According to rev-vdW-DF2, AlBN2 (space group Amm2, #38) has a volume of the conventional unit cell (24 atoms) of 256.0 Å³ and a volume per atom of 10.66 Å³. At the rev-vdW-DF2 level, BaSnF4 (space group P4/nmm) shows a volume of the conventional unit cell of 209.2 Å³ and a number of atoms in the cell of 12. According to GGA-PBEsol, ordered Mg0.875Zn0.125 (space group P-6m2, #187) has a volume of the conventional unit cell (8 atoms) of 169.0 Å³. According to r²SCAN, Rb2Be2Br5Cl (space group Cm, #8) has a volume of the conventional unit cell of 623.8 Å³ and a number of formula units Z of 2. At the WC level, fluorite-type SiO2 shows a volume of the conventional unit cell (12 atoms) of 95.61 Å³. At the r2SCAN+rVV10 level, Ba3In2Sn3 (space group Cmcm, #63) shows a volume of the conventional unit cell of 1133 Å³ and a number of atoms in the cell of 32. At the SevenNet-0 (machine-learned potential) level, ScNi4Ga (space group F-43m, #216) shows a volume of the conventional unit cell (Z = 4) of 310.6 Å³. According to PET-OMat-S (machine-learned potential), Sc3CoAg2 (space group P4/mmm, #123) has a volume of the conventional unit cell (6 atoms) of 111.5 Å³. According to HSE, BaSr2Zn (space group I4/mmm, #139) has a volume of the conventional unit cell of 725.7 Å³, a number of atoms in the cell of 16 and a volume per atom of 45.35 Å³. At the GGA-PBEsol level, Na3CrO4 (space group I-42m, #121) shows a volume of the conventional unit cell (Z = 2) of 234.7 Å³. At the r²SCAN level, Ca2NiAg (space group P2/m, #10) shows a volume of the conventional unit cell of 822.1 Å³ and a number of atoms in the cell of 32. At the r2SCANh level, Mg4TiSiO8 (space group Pmn21, #31) shows a volume of the conventional unit cell of 298.8 Å³, a number of formula units Z of 2 and a volume per atom of 10.67 Å³. According to GGA-PBEsol, RuNi3Si8 (space group C2/m, #12) has a volume of the conventional unit cell of 322.1 Å³ and a number of atoms in the cell of 24. At the GGA-PBEsol level, RbCa8Ga9Ta2WSi6O42 (space group C2, #5) shows a volume of the conventional unit cell of 1721 Å³ and a number of formula units Z of 2. At the r2SCAN+rVV10 level, chalcopyrite LiInTe2 (space group I-42d, #122) shows a volume of the conventional unit cell of 522.9 Å³ and a number of formula units Z of 4. According to r²SCAN, FeRh5Ga2 (space group I4/mmm, #139) has a volume of the conventional unit cell of 217.4 Å³ and a number of formula units Z of 2. At the r²SCAN level, CaTiN2 (space group I41/amd, #141) shows a volume of the conventional unit cell (16 atoms) of 186.9 Å³. At the HSE level, BaAuO4 (space group P-1) shows a volume of the conventional unit cell of 194.9 Å³, a number of formula units Z of 2 and a volume per atom of 16.24 Å³. At the DFT-LDA level, COSe (space group R3m, #160) shows a volume of the conventional unit cell (hexagonal axes, 9 atoms) of 178.3 Å³. According to r²SCAN, Cs2Ag3HfF12 (space group R-3m, #166) has a volume of the conventional unit cell (hexagonal axes) of 1038 Å³ and a number of formula units Z of 3. At the SG4 level, NbMo2C2 (space group R-3m, #166) shows a volume of the conventional unit cell (hexagonal axes) of 176.1 Å³ and a number of atoms in the cell of 15. According to r²SCAN, VNi8B2 (space group C2/m, #12) has a volume of the conventional unit cell of 217.6 Å³ and a number of formula units Z of 2. According to optB86b-vdW, Ho2ScInO6 (space group C2/m, #12) has a volume of the conventional unit cell of 241.6 Å³ and a number of atoms in the cell of 20. According to r2SCAN+D4, Be2Si2PBi3 (space group C2, #5) has a volume of the conventional unit cell (16 atoms) of 384.7 Å³ and a volume per atom of 24.04 Å³.